DFT results

Y4IrTe3 (Cmmm), P2/m order; OFR2 (remark: doubtful: it includes the strain energy of another functional's geometry); energy per atom referenced to the Cmmm atomic arrangement: -0.022 meV atom⁻¹